CdSnAsP (space group Cc, No. 9), electron transport by HSE06+SOC → maximum S²σ/τ at 900 K for abs(S) ≥ 100 μV/K 4.6 ×10¹⁰ W/(m K² s)
CeHf7O16 (space group P1, No. 1), free holes by HSE06+SOC → peak relaxation-time-normalized power factor at 300 K 8.7 ×10¹⁰ W/(m K² s), peak relaxation-time-normalized power factor at 600 K 16 ×10¹⁰ W/(m K² s), peak relaxation-time-normalized power factor at 900 K 17 ×10¹⁰ W/(m K² s)